Simulation summary

| formula | space group | case | method | remark | result |
|---|---|---|---|---|---|
| Rb2NaAl6F21 | C2, No. 5 | Ba_Rb | r2SCAN with HSE06 band edges | further charges may be stable; By its imaginary polar vibration the perfect crystal would distort at 0 K, and these numbers are for the undistorted form | transition level above valence band (+1/0) 8.31 eV; transition level below conduction band (+1/0) 1.25 eV |
| chalcopyrite CdGeP2 | I-42d | - | r2SCAN+SOC | - | undoped carriers of each sign (900 K) 1.1e+16 per cm³ |
| BaAu | P6_3/mmc, No. 194 | - | hybrid DFT (HSE06) | - | density of states within about 0.4 eV of the Fermi level 0.600 states/eV per atom; shear modulus (Hill average) 6.78 GPa; Young's modulus (Hill average) 18.13 GPa; elastic constant C11 44.48 GPa; elastic constant C12 27.19 GPa; elastic constant C13 7.82 GPa |
| RbNaPb2As2 | P3m1, No. 156 | - | r2SCAN+rVV10 | - | energy above hull 3 meV/atom; cohesive energy 2.79 eV/atom; density 5.97 g/cm³; formation energy with spin-orbit coupling -0.390 eV/atom |
| DyCuPb | P6_3mc, No. 186 | - | r2SCAN+SOC | The undoped crystal's own electrons and holes change the coefficient by 10 μV/K or more up to 10²⁰ per cm³ at 300 K, up to 10²⁰ at 600 K and up to 10²¹ at 900 K, and the second set's often at heavier doping and lower temperature too. Those values, of which some even have their sign reversed, hang on the overlap, and on giving electrons and holes the same relaxation time. r2SCAN can close a real gap. In the DFT code and without spin-orbit coupling, HSE06 gives these bands no gap | undoped Seebeck coefficient (300 K) -15 μV/K; undoped Seebeck coefficient (600 K) -27 μV/K; undoped Seebeck coefficient (900 K) -34 μV/K |
| Rb2AgFeBr6 | Fm-3m, No. 225 | - | hybrid DFT (HSE06) | - | sizes of the largest moments within atomic spheres (Fe) 4.02 μB |
| Rb2KCrH6 | Fm-3m, No. 225 | - | DFT (r2SCAN) | - | nearest neighbours (Cr–H) 1.75 Å; nearest neighbours (K–H) 2.58 Å; nearest neighbours (Rb–H) 3.09 Å |
| InGaP2 | R3m, No. 160 | on the lattice of InGaAs2 | DFT-PBEsol | - | lowest optical phonon at the zone centre (negative if imaginary) 50.43 cm⁻¹ |
| Na5Nd4Si4O16F | I-4, No. 82 | - | DFT (r2SCAN) | - | largest shear thickness coupling k2 0.5 %; largest clamped film e31f 0.27 C/m²; largest harvesting figure 0.56 GPa |
| AuSb3 | R-3m, No. 166 | - | r2SCAN+rVV10 | - | states at the Fermi level per eV per atom of its element (Au 5d) 0.11; states at the Fermi level per eV per atom of its element (Sb 5s) 0.050; states at the Fermi level per eV per atom of its element (Sb 5p) 0.47 |
| SrAg3Se3 | R-3, No. 148 | - | r2SCAN+rVV10 | - | states at the Fermi level 0.65 per eV per atom |
| Zr3C | R-3m, No. 166 | - | DFT (r2SCAN) | - | resistivity rise at 300 K 0.36 % per K; resistivity at 77 K 11 μΩ cm; resistivity of 8nm wire along best of three axes at 300 K 68 μΩ cm; current weighted mean free path at 300 K 3.0 nm; Drude lifetime at 300 K 7.0 fs; electronic thermal conductivity by Wiedemann Franz at 300 K 13 W/(m K) |
| Ca12Be17O29 | F-43m | at 600 K | DFT (r2SCAN) | - | frequency below which heat is carried in 100 nm grains (50%) 77 cm-1; frequency below which heat is carried in 100 nm grains (90%) 164 cm-1 |
| 2H-BaNiO3 | - | +1% biaxial strain in the (11-20) plane | HSE06+BSE | - | energy of the lowest bright exciton 2.775 eV |
| La4Ru | I41/amd | - | DFT (r2SCAN) | - | elastic constant (C11) 60.9 GPa; elastic constant (C12) 25.9 GPa; elastic constant (C13) 20.4 GPa; elastic constant (C33) 37.7 GPa; elastic constant (C44) 16.2 GPa; elastic constant (C66) 16.1 GPa |
| K2W(O2)4 | R-3c, No. 167 | - | DFT (r2SCAN) | - | mean Bader basin volume (K) 19.5 Å³; mean Bader basin volume (W) 8.5 Å³; mean Bader basin volume (O) 14.5 Å³ |
| RbCuHfTe2S | Cmcm | - | r2SCAN+rVV10 | - | computed band gap 0.17 eV |
| CsBa2PuO6 | P2_1/c, No. 14 | - | DFT (r2SCAN) | - | magnetisation 0.059 T |
| SrLaMgNbO6 | I-4 | - | DFT (r2SCAN) | - | electron density of states mass 4.3 m_e; effective density of conduction states at 300 K 2.2e+20 per cm³; distance to the next conduction band 0.19 eV; hole mass 2.6 m_e; hole density of states mass 5.0 m_e; effective density of valence states at 300 K 2.8e+20 per cm³ |
| Nb3GeC | Cmcm, No. 63 | - | DFT (r2SCAN) | - | electrons per atom (filled shells, Nb 4d) 4.2; band centre from the Fermi level (filled shells, Nb 4d) -2.98 eV; electrons per atom (filled shells, Ge 4s) 1.2; band centre from the Fermi level (filled shells, Ge 4s) -9.83 eV; electrons per atom (filled shells, Ge 4p) 2.9; band centre from the Fermi level (filled shells, Ge 4p) -3.75 eV |
| Hf2Ni9Ga | P4/mmm, No. 123 | - | DFT (r2SCAN) | - | resistivity times mean free path along worst axis 44.0 ×10⁻¹⁶ Ω m²; spin polarisation of current 10 % |
| Gd2InSbO7 | Imma, No. 74 | - | r2SCAN shifted to the HSE06 gap | - | onset of direct absorption at 1 per μm 4.71 eV; computed onset above band gap 0.76 eV; onset of direct absorption at 10 per μm 5.40 eV; direct absorption at 589 nm 0.00 per μm; efficiency of an ideal solar cell 0.5 μm thick by direct absorption 0.0 % |
| Na2MgRhF8 | Cmmm, No. 65 | - | hybrid DFT (HSE06) | - | sizes of the largest moments within atomic spheres (Rh) 0.61 μB |
| CsCu5Se3 | Pmma | (101) surface, ending in Cu over Se, from the bulk band edges | hybrid DFT (HSE06) | - | surface electron affinity 3.22 eV |